Computed values

1. LiB3O5 (100)/AlNbO4 (110): r²SCAN+rVV10 ideal work of separation 0.911 J m⁻², minimum interfacial distance 1.49 Å, dipole-induced potential shift at the interface 0.0716 eV
2. Re (0001)/Ba2ZrO4 (110): r²SCAN+rVV10 (remark: this method failed a lab check: work of separation) ideal work of separation 1.47 J m⁻²